According to r2SCAN meta-GGA, the Mn-Ni-Zn compound MnNiZn$_6$ (space group P4/mmm) has a shortest Zn–Zn bond length of 2.59 Å, a shortest Ni–Zn distance of 2.62 Å and a shortest Mn–Zn distance of 2.66 Å.